Simulation summary

* AuI in P42/ncm: r2SCAN+rVV10 cell volume 255.3 Å³, number of atoms in the cell 8
* KInI3 in R-3: r2SCAN unit cell volume (hexagonal axes, 30 atoms) 1343 Å³
* Li₂Mg₂TlGaO₆ in No. 5: PBEsol conventional cell volume 238.3 Å³, number of formula units Z 2
* BaBiSb in No. 11: r2SCAN+rVV10 unit cell volume (Z = 2) 217.6 Å³
* Cr₂Nb₂C₃ in No. 12: r2SCAN unit cell volume (Z = 2) 153.5 Å³
* Cs₂SnICl₅ in No. 107: PET-OMat-S (machine-learned potential) unit cell volume 673.1 Å³, number of formula units Z 2, volume per atom 37.39 Å³
* HfNbN₂ in No. 187: PET-OMAD-S (machine-learned potential) volume of the conventional unit cell (4 atoms) 43.54 Å³, volume per atom 10.88 Å³
* In4Se3S in P3m1: PBE+D3 volume of the conventional unit cell 231.8 Å³, number of formula units Z 1, volume per atom 28.98 Å³
* FeRh3Ir4 in C2/m: r2SCAN unit-cell volume 221.4 Å³, number of formula units Z 2, volume per atom 13.84 Å³
* CaSb10O10S6 in C2/c: r2SCAN unit-cell volume 2240 Å³, number of atoms in the cell 108
* Ba₂SrCaTi₄O₁₂ in No. 107: r2SCAN+rVV10 unit cell volume 487.9 Å³, number of formula units Z 2
* MgAuSb in F-43m: r2SCAN cell volume V 271.8 Å³, number of formula units Z 4, volume per atom 22.65 Å³
* Cd2MgSe3 in P3m1: PBEsol volume of the conventional unit cell (6 atoms) 165.2 Å³
* GaOCl in No. 59: r2SCAN+rVV10 volume of the conventional unit cell (6 atoms) 95.16 Å³
* Y₂CuSn₄ in No. 38: r2SCAN volume of the unit cell (14 atoms) 341.9 Å³
* Rh₂TeO₆ in No. 136: r2SCAN volume of the conventional unit cell (18 atoms) 196.0 Å³
* NiCoO2 in R-3m: MACE-MPA-0 (machine-learned potential) conventional cell volume (hexagonal axes) 125.7 Å³, number of formula units Z 3
* Hf₂SnPtS₈ in No. 12: PBEsol cell volume V 520.9 Å³, number of atoms in the cell 24
* Ti₆SeO₅ in No. 189: r2SCAN+rVV10 unit cell volume (12 atoms) 129.6 Å³
* Pb₂NbO₂(SeO₃)₂Cl in No. 4: optB88-vdW volume of the conventional unit cell (Z = 2) 466.2 Å³
* InAl₃N₃As in No. 156: PBE volume of the unit cell (Z = 1) 117.1 Å³
* Ge₂HfTiO₆ in No. 225: PET-OMAD-S (machine-learned potential) volume of the conventional unit cell 491.6 Å³, number of atoms in the cell 40
* Hg₂Zn₂S₃Se in No. 156: PBEsol cell volume (8 atoms) 183.3 Å³, volume per atom 22.92 Å³
* Cr₆PdGa₄ in No. 36: r2SCAN unit cell volume (Z = 4) 665.3 Å³